First-principles data

According to r²SCAN, monoclinic C2 Mo1 Ti2 (space group C2/m) has a volume of the unit cell of 236.6 Å³ and a number of atoms in the cell of 20.

According to r2SCAN+U, monoclinic Ni1 O4 Re1 (space group P2₁/c) has a volume of the unit cell of 127.8 Å³ and a number of formula units Z of 2.